| formula | symmetry | functional | remark | configurational energy (Cmcm ordering taken as zero) [meV per atom] |
|---|---|---|---|---|
| V2Hf2SiGe | Fmm2 | MS1 | doubtful: it includes the strain energy of another functional's geometry | -0.729 |